{"compound": "Hf4ZrCu", "space_group": "P4/mmm", "method": "r2SCAN+SOC", "volume of the unit cell (6 atoms) [Å³]": 123.5}
{"compound": "GaSiO3", "space_group": "P-31m", "method": "HSE", "volume of the unit cell [Å³]": 115.1, "number of formula units Z": 2}
{"compound": "Be3AlPSe3", "space_group": "Pmc2_1", "method": "HSE", "volume of the unit cell (16 atoms) [Å³]": 287.2}
{"compound": "Ba3SrSn4O8", "space_group": "P1", "method": "GGA-PBEsol", "volume of the unit cell [Å³]": 302.0, "number of formula units Z": 1}
{"compound": "Cu2ZnSnSeS3", "space_group": "P1", "method": "r²SCAN", "volume of the unit cell [Å³]": 164.8, "number of atoms in the cell": 8, "volume per atom [Å³]": 20.60}
{"compound": "Mg5HfAg4", "space_group": "P4/mmm", "method": "GGA-PBEsol", "volume of the unit cell (Z = 1) [Å³]": 183.8}
{"compound": "In3GaAs4", "space_group": "Amm2", "method": "PET-OMat-S (machine-learned potential)", "volume of the unit cell [Å³]": 451.1, "number of formula units Z": 2}
{"compound": "ordered Hf0.5Ti0.5B2", "space_group": "P6/mmm", "method": "r²SCAN", "volume of the unit cell (6 atoms) [Å³]": 55.23, "volume per atom [Å³]": 9.205}
{"compound": "RbAgAu2Se2", "space_group": "C2/m", "method": "optB88-vdW", "volume of the unit cell (12 atoms) [Å³]": 352.7, "volume per atom [Å³]": 29.39}
{"compound": "TaRh2Cu", "space_group": "Fm-3m", "method": "r2SCAN+D3(BJ)", "volume of the unit cell (Z = 4) [Å³]": 223.5, "volume per atom [Å³]": 13.97}
{"compound": "Y6OsO12", "space_group": "R-3", "method": "r²SCAN", "volume of the unit cell (hexagonal axes, 57 atoms) [Å³]": 769.5}
{"compound": "Cu2O(SO4)", "space_group": "C2/m", "method": "vdW-DF-cx", "volume of the unit cell (32 atoms) [Å³]": 382.1}
{"compound": "BaSrMgH6", "space_group": "P3m1", "method": "HSE", "volume of the unit cell [Å³]": 117.6, "number of atoms in the cell": 9}
{"compound": "CaMnO3", "space_group": "I4/mmm", "method": "r2SCAN+U", "volume of the unit cell (40 atoms) [Å³]": 413.2, "volume per atom [Å³]": 10.33}
{"compound": "Rb2SnF2Cl4", "space_group": "C2/m", "method": "r2SCAN+SOC", "volume of the unit cell (Z = 2) [Å³]": 482.1}
{"compound": "BaBeSiO4", "space_group": "Cm", "method": "PBE0", "volume of the unit cell (Z = 2) [Å³]": 191.0}
{"compound": "SrInRuO5", "space_group": "C2/m", "method": "r²SCAN", "volume of the unit cell (32 atoms) [Å³]": 416.6}
{"compound": "La2O2Te", "space_group": "P-3m1", "method": "r²SCAN", "volume of the unit cell (Z = 1) [Å³]": 113.3}
{"compound": "MgPH", "space_group": "P4/nmm", "method": "r²SCAN", "volume of the unit cell (6 atoms) [Å³]": 112.4}
{"compound": "Ca3La3GaSi2", "space_group": "P-62m", "method": "r2SCAN+rVV10", "volume of the unit cell [Å³]": 265.3, "number of formula units Z": 1, "volume per atom [Å³]": 29.48}
{"compound": "KCuH2", "space_group": "I-42d", "method": "HSE", "volume of the unit cell [Å³]": 221.2, "number of formula units Z": 4, "volume per atom [Å³]": 13.83}
{"compound": "Pa2FePt3Si4", "space_group": "P-4m2", "method": "r²SCAN", "volume of the unit cell (10 atoms) [Å³]": 167.6}
{"compound": "InAlPAs", "space_group": "P3m1", "method": "PET-MAD-S 1.6 (machine-learned potential)", "volume of the unit cell [Å³]": 194.3, "number of formula units Z": 2, "volume per atom [Å³]": 24.28}
{"compound": "Ba2YCu5S6", "space_group": "C2/m", "method": "GGA-PBE", "volume of the unit cell (28 atoms) [Å³]": 576.0}
{"compound": "HfSiO4", "space_group": "Pmmm", "method": "MACE-MPA-0 (machine-learned potential)", "volume of the unit cell (Z = 2) [Å³]": 126.2}
{"compound": "C38-type MnAlGe", "method": "r²SCAN", "volume of the unit cell [Å³]": 89.04, "number of atoms in the cell": 6}
{"compound": "C6H20Cl2N2O10", "space_group": "C2/c", "method": "rVV10", "volume of the unit cell [Å³]": 1348, "number of atoms in the cell": 160}
{"compound": "rock-salt LiBr", "space_group": "Fm-3m", "method": "MACE-MPA-0 (machine-learned potential)", "volume of the unit cell (Z = 4) [Å³]": 168.9}
{"compound": "ZrTi2N3", "space_group": "P4/nmm", "method": "r2SCAN+SOC", "volume of the unit cell [Å³]": 125.7, "number of formula units Z": 2, "volume per atom [Å³]": 10.47}
{"compound": "MgNiZnGe", "space_group": "F-43m", "method": "r²SCAN", "volume of the unit cell (Z = 4) [Å³]": 227.8}
{"compound": "Al4MgZnO8", "space_group": "F-43m", "method": "rigid-ion Morse (force field)", "volume of the unit cell [Å³]": 523.9, "number of formula units Z": 4}
{"compound": "MoRh6Sn", "space_group": "P4/mmm", "method": "vdW-DF3-opt1", "volume of the unit cell [Å³]": 115.9, "number of formula units Z": 1, "volume per atom [Å³]": 14.49}